Computed values

Compound  Space group  Functional  Result
hexagonal TiHfZr7  P-6m2, no. 187  r2SCAN  conventional cell volume 199.9 Å³; number of formula units Z 1
Mg2Zr2Pt3  R-3m  r2SCAN  unit cell volume (hexagonal axes) 401.8 Å³; number of formula units Z 3